Computed values

- Co3Ga (Pmmn), (001) surface, ending in CoGa over 2 Co: DFT (r2SCAN) surface energy per unit area 1.59 J/m²
- neodymium palladium antimonide (Nd3Pd6Sb5) (Pmmn, orthorhombic), (001) face: DFT (r2SCAN) surface energy per unit area 0.90 J/m²
- barium tin oxide (Ba3SnO5) (Amm2, orthorhombic), (011) face: DFT (r2SCAN) surface energy per unit area 0.88 J/m²
- Hf6NO (10-10) surface (R-3, rhombohedral), 8.0 Å film: hybrid DFT (HSE06) (remark: doubtful: it includes the strain energy of another functional's geometry) surface energy per unit area 2.26 J/m²
- silver lead chloride (Ag3Pb2Cl7) (Cm, monoclinic), (001) face: r2SCAN+rVV10 surface energy per unit area 0.40 J/m²
- gallium titanium nitride (GaTi8N4) (I4/m, tetragonal), (100) face: DFT (r2SCAN) surface energy per unit area 2.14 J/m²
- strontium antimonide (Sr2Sb) (I4/mmm, tetragonal), (001) face, terminated by Sr over Sb: r2SCAN+rVV10 surface energy per unit area 0.56 J/m²
- KCuMgSiS4 (010) surface (Pc, monoclinic): DFT (r2SCAN) surface energy per unit area 0.21 J/m²
- BeB10C4 (001) surface (C2, monoclinic): DFT (r2SCAN) surface energy per unit area 2.54 J/m²
- ScNiCu intermetallic (Imma, orthorhombic), (031) face, no spin: DFT (r2SCAN) surface energy per unit area 1.87 J/m²
- CuScOSe (P4/nmm), (101) surface, ending in Se over CuO: DFT (r2SCAN) surface energy per unit area 0.83 J/m²
- Ag2HgSnSe3S (001) surface (Cm, monoclinic): r2SCAN+rVV10 (remark: may be polar) surface energy per unit area 0.85 J/m²
- ordered In0.2Al0.8P (312) surface (I-4, tetragonal): DFT (r2SCAN) surface energy per unit area 0.98 J/m²
- LiMg2Ag2 intermetallic (I4/mmm, tetragonal), (105) face: DFT (r2SCAN) surface energy per unit area 0.80 J/m²
- francium copper arsenide (FrCuAs) (C2/m, monoclinic), (010) face, 8.3 Å film: r2SCAN+SOC (remark: doubtful: it includes the strain energy of another functional's geometry) surface energy per unit area 0.65 J/m²
- strontium cadmium oxide (Sr3CdO4) (Pm-3m, cubic), (100) face: DFT (r2SCAN) surface energy per unit area 0.59 J/m²
- Ga2Ge2O7 (001) surface (P2_1/c, monoclinic), terminated by a half-occupied layer of O over O: DFT (r2SCAN) surface energy per unit area 0.84 J/m²
- ScAlZr2N2 (P63/mmc), (10-10) surface: DFT (r2SCAN) surface energy per unit area 1.53 J/m²
- lutetium bismuth oxide (Lu2BiO2) (I4/mmm, tetragonal), (102) face: DFT (r2SCAN) surface energy per unit area 0.90 J/m²
- MoB-type WB (105) surface: DFT (r2SCAN) surface energy per unit area 2.89 J/m²
- Y8C3O2 (100) surface (C2/m, monoclinic): r2SCAN+rVV10 surface energy per unit area 1.24 J/m²
- ThV2Si2N (P4/mmm), (100) surface: DFT (r2SCAN) surface energy per unit area 1.91 J/m²
- V3ON (0001) surface (R-3, rhombohedral): DFT (r2SCAN) surface energy per unit area 1.57 J/m²
- Pd3Be (Cmcm), (021) surface, ending in Pd over Be: DFT (r2SCAN) surface energy per unit area 1.69 J/m²
- Mg2CdWO6 (P21), (110) surface: DFT (r2SCAN) surface energy per unit area 1.18 J/m²
- Nb3WMo6 intermetallic (P2_1/m, monoclinic), (100) face, 15.0 Å film: DFT (r2SCAN) surface energy per unit area 3.21 J/m²
- nickel platinum oxide (NiPtO3) (R3c, rhombohedral), (11-23) face: r2SCAN+U (remark: may be polar) surface energy per unit area 1.85 J/m²
- rubidium sodium chromium fluoride (Rb2NaCrF6) (Fm-3m, cubic), (110) face, 11.9 Å film: DFT (LDA) (remark: doubtful: it includes the strain energy of another functional's geometry) surface energy per unit area 0.60 J/m²
- Sr2PdGa3 intermetallic (P6/mmm, hexagonal), (11-21) face: DFT (r2SCAN) surface energy per unit area 0.78 J/m²
- K2Hg7 intermetallic (P-3m1, trigonal), (0001) face, terminated by a half-occupied layer of Hg over K: DFT (r2SCAN) surface energy per unit area 0.25 J/m²
- titanium molybdenum germanide (Ti2MoGe2) (P4/mbm, tetragonal), (101) face, 12.3 Å film: SOGGA (remark: doubtful: it includes the strain energy of another functional's geometry) surface energy per unit area 2.44 J/m²
- HgSn3SbP (100) surface (P2_1/m, monoclinic), terminated by Hg over Sn and SnSb: r2SCAN+rVV10 surface energy per unit area 0.52 J/m²